DFT results

crystal, symmetry, method, remark, result
Co6ZnGaSi4, P6/mmm, HSE06, doubtful, unit cell volume 153.3 Å³; number of formula units Z 1
zinc-blende InAs, F-43m, r2SCAN, -, unit cell volume 228.0 Å³; number of formula units Z 4
TaWMo2, P2/m, revPBE, -, unit cell volume 66.35 Å³; number of atoms in the cell 4; volume per atom 16.59 Å³
In2LaPt, Cmcm, r2SCAN, -, unit cell volume (Z = 4) 380.1 Å³